Li3UO4 (Cmmm); PBEsol+U (remark: doubtful: it includes the strain energy of another functional's geometry); total energy with respect to the I4/mmm-ordered phase: 62.95 meV atom⁻¹